According to r2SCAN+U, TiTaV2O6 [P1] has a calculated non-polar reference's band gap of 1.01 eV.
At the r²SCAN level, Na$_{3}$Ca$_{3}$GaP$_{4}$ [P6$_{3}$mc, No. 186] shows a calculated non-polar reference's band gap of 0.41 eV.
At the r²SCAN level, ordered Mg$_{0.75}$Cd$_{0.25}$O [Pmn2$_{1}$, No. 31] shows a calculated non-polar reference's band gap of 1.99 eV.